First-principles data

## SrF₂(111) (Fm3̄m) deposited on Fe(111) (Im3̄m)
r²SCAN+rVV10 results
remark: this method missed its lab check
film's through-thickness static dielectric constant κ: 6.39

## Lu₂O₃(110) (Ia3̄) deposited on Nb(110) (Im3̄m)
r²SCAN+rVV10 results
remark: carriers leaked into the film; this method missed its lab check
film's through-thickness static dielectric constant κ: 12.4

## ZrSiO₄(110) (I4₁/amd) deposited on Mo(110) (Im3̄m)
r²SCAN+rVV10 results
remark: this method missed its lab check
film's through-thickness static dielectric constant κ: 12.4